Calculated properties

* hexagonal ordered Ta0.5Nb0.5N (P-6m2, hexagonal): Meep, on r²SCAN contrast for dense lines and spaces on the mask 98.8 %, mask ΔBF between two pitches 7.9 nm
* Ca2MgPoO6 (P21/c): r2SCAN meta-GGA magnitude of the Mg quadrupole coupling constant 1.21 MHz, frequency of the uppermost Mg NQR line 0.355 MHz, EFG tensor eigenvalue V_zz for Po -3.69 ×10²¹ V/m², η_Q(Po) 0.74